Simulation summary

monoclinic As4FeMn5 in C2/m, no. 12, double counting: fixed, bands: r2scan, kelvin: 600, wavelength: 5000 by r2SCAN+DMFT at 600 K with no U on the anions and a fixed double counting, paramagnetic, from the conductivity under 0.5 eV → DMFT plasma energy from the partial conductivity sum rule with a cutoff of 0.5 eV 3.21 eV